First-principles data

1. YTh2TaO8 in P2/c: HSE06 cell volume V (Z = 2) 327.6 Å³
2. MgTaBi in No. 129: PET-OMat-S (machine-learned potential) cell volume V (6 atoms) 137.3 Å³
3. IrRh5Ni3 in P31m: HSE06 cell volume V (Z = 1) 118.4 Å³
4. CaLa2InN in No. 123: GGA-PBEsol cell volume V 125.8 Å³, number of atoms in the cell 5